First-principles data

compound & symmetry & theory & remark & result \\
\hline
monoclinic Cu$_{2}$CdGeTe$_{3}$Se & Cm, #8 & HSE06 with spin–orbit coupling & - & lowest principal conductivity over scattering time at 300 K without doping 2.7e-05 ×10¹⁸ per Ω m s; lowest principal conductivity over scattering time at 600 K without doping 0.014 ×10¹⁸ per Ω m s; lowest principal conductivity over scattering time at 900 K without doping 0.16 ×10¹⁸ per Ω m s \\
tetragonal CaSn$_{4}$Te$_{5}$ & I4/mmm, #139 & r2SCAN with spin–orbit coupling & The undoped crystal's own electrons and holes change the coefficient by 10 μV/K or more up to 10¹⁹ per cm³ at 600 K and up to 10¹⁹ at 900 K, and the second set's often at heavier doping and lower temperature too. Those values hang on the gap, and on giving electrons and holes the same relaxation time. r2SCAN usually makes a gap too narrow. HSE06 gives these bands a gap of 0.32 eV & intrinsic a-axis conductivity normalised by the relaxation time τ at 300 K 0.074 ×10¹⁸ per Ω m s; intrinsic a-axis conductivity normalised by the relaxation time τ at 600 K 1.3 ×10¹⁸ per Ω m s; intrinsic a-axis conductivity normalised by the relaxation time τ at 900 K 4.6 ×10¹⁸ per Ω m s; undoped electrical conductivity over relaxation time along the c axis at 300 K 0.015 ×10¹⁸ per Ω m s; undoped electrical conductivity over relaxation time along the c axis at 600 K 0.25 ×10¹⁸ per Ω m s; undoped electrical conductivity over relaxation time along the c axis at 900 K 1.1 ×10¹⁸ per Ω m s \\
orthorhombic scandium(III) selenide & Fddd, #70 & r2SCAN with spin–orbit coupling & The undoped crystal's own electrons and holes change the coefficient by 10 μV/K or more up to 10¹⁸ per cm³ at 900 K, and the second set's often at heavier doping and lower temperature too. Those values hang on the gap, and on giving electrons and holes the same relaxation time. r2SCAN usually makes a gap too narrow. HSE06 gives these bands a gap of 1.30 eV & 600 K conductivity-to-relaxation-time ratio (undoped) 0.0022 ×10¹⁸ per Ω m s; 900 K conductivity-to-relaxation-time ratio (undoped) 0.059 ×10¹⁸ per Ω m s \\
monoclinic Cu$_{2}$HgSiSe$_{3}$S & Cm, #8 & r2SCAN with spin–orbit coupling & The undoped crystal's own electrons and holes change the coefficient by 10 μV/K or more up to 10¹⁹ per cm³ at 600 K and up to 10²⁰ at 900 K, and the second set's often at heavier doping and lower temperature too. Those values, of which some even have their sign reversed, hang on the gap, and on giving electrons and holes the same relaxation time. r2SCAN usually makes a gap too narrow. HSE06 gives these bands a gap of 1.05 eV & lowest principal conductivity over scattering time at 300 K without doping 0.0013 ×10¹⁸ per Ω m s; lowest principal conductivity over scattering time at 600 K without doping 0.12 ×10¹⁸ per Ω m s; lowest principal conductivity over scattering time at 900 K without doping 0.68 ×10¹⁸ per Ω m s \\
trigonal mercuric telluride & P3$_{2}$21, #154 & HSE06 with spin–orbit coupling & - & intrinsic a-axis conductivity normalised by the relaxation time τ at 600 K 0.00094 ×10¹⁸ per Ω m s; intrinsic a-axis conductivity normalised by the relaxation time τ at 900 K 0.033 ×10¹⁸ per Ω m s; undoped electrical conductivity over relaxation time along the c axis at 600 K 0.0015 ×10¹⁸ per Ω m s; undoped electrical conductivity over relaxation time along the c axis at 900 K 0.054 ×10¹⁸ per Ω m s \\
Ag2CuPTe4 & I-4 & r2SCAN with spin–orbit coupling & The undoped crystal's own electrons and holes change the coefficient by 10 μV/K or more up to 10¹⁹ per cm³ at 300 K, up to 10²⁰ at 600 K and up to 10²⁰ at 900 K, and the second set's often at heavier doping and lower temperature too. Those values hang on the overlap, and on giving electrons and holes the same relaxation time. r2SCAN can close a real gap. HSE06 gives these bands a gap of 0.37 eV & intrinsic a-axis conductivity normalised by the relaxation time τ at 300 K 2.2 ×10¹⁸ per Ω m s; intrinsic a-axis conductivity normalised by the relaxation time τ at 600 K 4.6 ×10¹⁸ per Ω m s; intrinsic a-axis conductivity normalised by the relaxation time τ at 900 K 8.2 ×10¹⁸ per Ω m s; undoped electrical conductivity over relaxation time along the c axis at 300 K 1.9 ×10¹⁸ per Ω m s; undoped electrical conductivity over relaxation time along the c axis at 600 K 3.9 ×10¹⁸ per Ω m s; undoped electrical conductivity over relaxation time along the c axis at 900 K 6.5 ×10¹⁸ per Ω m s \\
orthorhombic Hf$_{3}$PN$_{6}$ & Cmc2$_{1}$, #36 & r2SCAN with spin–orbit coupling & The undoped crystal's own electrons and holes change the coefficient by 10 μV/K or more up to 10²¹ per cm³ at 300 K, up to 10²¹ at 600 K and up to 10²¹ at 900 K, and the second set's often at heavier doping and lower temperature too. Those values, of which some even have their sign reversed, hang on the overlap, and on giving electrons and holes the same relaxation time. r2SCAN can close a real gap. HSE06 gives these bands no gap & 300 K conductivity-to-relaxation-time ratio (undoped) 130 ×10¹⁸ per Ω m s; 600 K conductivity-to-relaxation-time ratio (undoped) 130 ×10¹⁸ per Ω m s; 900 K conductivity-to-relaxation-time ratio (undoped) 130 ×10¹⁸ per Ω m s \\
CdGa4Sb4Se & R3m & HSE06 with spin–orbit coupling & - & 300 K conductivity-to-relaxation-time ratio (undoped) 6e-06 ×10¹⁸ per Ω m s; 600 K conductivity-to-relaxation-time ratio (undoped) 0.0053 ×10¹⁸ per Ω m s; 900 K conductivity-to-relaxation-time ratio (undoped) 0.066 ×10¹⁸ per Ω m s \\
Sr2SnSbP & P21/m & r2SCAN with spin–orbit coupling & The undoped crystal's own electrons and holes change the coefficient by 10 μV/K or more up to 10¹⁸ per cm³ at 600 K and up to 10¹⁹ at 900 K, and the second set's often at heavier doping and lower temperature too. Those values, of which some even have their sign reversed, hang on the gap, and on giving electrons and holes the same relaxation time. r2SCAN usually makes a gap too narrow. HSE06 gives these bands a gap of 0.83 eV & largest principal value of the undoped σ/τ tensor at 600 K 0.032 ×10¹⁸ per Ω m s; largest principal value of the undoped σ/τ tensor at 900 K 0.41 ×10¹⁸ per Ω m s; electrical conductivity divided by relaxation time (undoped, second-best conducting axis, 600 K) 0.011 ×10¹⁸ per Ω m s; electrical conductivity divided by relaxation time (undoped, second-best conducting axis, 900 K) 0.13 ×10¹⁸ per Ω m s; lowest principal conductivity over scattering time at 600 K without doping 0.0047 ×10¹⁸ per Ω m s; lowest principal conductivity over scattering time at 900 K without doping 0.060 ×10¹⁸ per Ω m s \\
WAlB & Cmcm & r2SCAN with spin–orbit coupling & The undoped crystal's own electrons and holes change the coefficient by 10 μV/K or more up to 10²¹ per cm³ at 300 K, up to 10²¹ at 600 K and up to 10²¹ at 900 K, and the second set's often at heavier doping and lower temperature too. Those values, of which some even have their sign reversed, hang on the overlap, and on giving electrons and holes the same relaxation time. r2SCAN can close a real gap. HSE06 gives these bands no gap & 300 K conductivity-to-relaxation-time ratio (undoped) 200 ×10¹⁸ per Ω m s; 600 K conductivity-to-relaxation-time ratio (undoped) 200 ×10¹⁸ per Ω m s; 900 K conductivity-to-relaxation-time ratio (undoped) 210 ×10¹⁸ per Ω m s \\
hexagonal mercury oxide & - & r2SCAN with spin–orbit coupling & - & 900 K conductivity-to-relaxation-time ratio (undoped) 0.0011 ×10¹⁸ per Ω m s \\
orthorhombic Sr$_{2}$NbO$_{3}$N & Cmcm, #63 & HSE06 with spin–orbit coupling & - & intrinsic a-axis conductivity normalised by the relaxation time τ at 900 K 2.8e-07 ×10¹⁸ per Ω m s; σ$_{b}$/τ (undoped, 900 K) 0.0010 ×10¹⁸ per Ω m s; undoped electrical conductivity over relaxation time along the c axis at 900 K 0.0021 ×10¹⁸ per Ω m s \\
tetragonal SmCuP$_{2}$ & I4/mmm, #139 & hybrid DFT (HSE06) & - & intrinsic a-axis conductivity normalised by the relaxation time τ at 300 K 880 ×10¹⁸ per Ω m s; intrinsic a-axis conductivity normalised by the relaxation time τ at 600 K 870 ×10¹⁸ per Ω m s; intrinsic a-axis conductivity normalised by the relaxation time τ at 900 K 840 ×10¹⁸ per Ω m s; undoped electrical conductivity over relaxation time along the c axis at 300 K 33 ×10¹⁸ per Ω m s; undoped electrical conductivity over relaxation time along the c axis at 600 K 33 ×10¹⁸ per Ω m s; undoped electrical conductivity over relaxation time along the c axis at 900 K 33 ×10¹⁸ per Ω m s \\
SrB2C2 & I4/mcm & r2SCAN with spin–orbit coupling & The undoped crystal's own electrons and holes change the coefficient by 10 μV/K or more up to 10¹⁸ per cm³ at 600 K and up to 10¹⁹ at 900 K, and the second set's often at heavier doping and lower temperature too. Those values hang on the gap, and on giving electrons and holes the same relaxation time. r2SCAN usually makes a gap too narrow. HSE06 gives these bands a gap of 0.85 eV & 300 K conductivity-to-relaxation-time ratio (undoped) 8.4e-05 ×10¹⁸ per Ω m s; 600 K conductivity-to-relaxation-time ratio (undoped) 0.051 ×10¹⁸ per Ω m s; 900 K conductivity-to-relaxation-time ratio (undoped) 0.58 ×10¹⁸ per Ω m s \\
trigonal samarium trihydride & - & hybrid DFT (HSE06) & - & intrinsic a-axis conductivity normalised by the relaxation time τ at 300 K 0.00023 ×10¹⁸ per Ω m s; intrinsic a-axis conductivity normalised by the relaxation time τ at 600 K 0.039 ×10¹⁸ per Ω m s; intrinsic a-axis conductivity normalised by the relaxation time τ at 900 K 0.28 ×10¹⁸ per Ω m s; undoped electrical conductivity over relaxation time along the c axis at 300 K 0.00024 ×10¹⁸ per Ω m s; undoped electrical conductivity over relaxation time along the c axis at 600 K 0.041 ×10¹⁸ per Ω m s; undoped electrical conductivity over relaxation time along the c axis at 900 K 0.29 ×10¹⁸ per Ω m s \\
rhombohedral Bi$_{6}$MoO$_{12}$ & R$\bar{3}$, #148 & r2SCAN with spin–orbit coupling & - & 900 K conductivity-to-relaxation-time ratio (undoped) 9.7e-05 ×10¹⁸ per Ω m s \\